Calculated properties

compound & functional & remark & effective work function [eV] \\
\hline
crystalline Re3Mo on amorphous HfO2 with 7 O/nm² between them & DFT (r2SCAN) & a learned potential made the glass; this method failed its lab check & 4.749 \\
crystalline Ti$_3$Hf/a-ZrO$_2$, with 7 O/nm² at the interface & DFT (r2SCAN) & a learned potential made the glass; this method failed its lab check & 3.508 \\
crystalline HfWN$_2$/a-HfO$_2$, with 2 O/nm² at the interface & DFT (r2SCAN) & a learned potential made the glass; this method failed its lab check & 3.906 \\
AlW/a-HfO$_2$ & DFT (r2SCAN) & a learned potential made the glass; this method failed a lab check: effective work function on HfO₂ & 3.66 \\
CoIn/a-HfO$_2$ & DFT (r2SCAN) & a learned potential made the glass; this method failed a lab check: effective work function on HfO₂ & 4.035 \\
crystalline Cu3Ta on amorphous Al2O3 & DFT (r2SCAN) & a learned potential made the glass; this method failed its lab check & 4.188 \\
largely disordered ScZn/a-ZrO$_2$, with 2 O/nm² at the interface & DFT (r2SCAN) & a learned potential made the glass; this method failed its lab check & 3.438 \\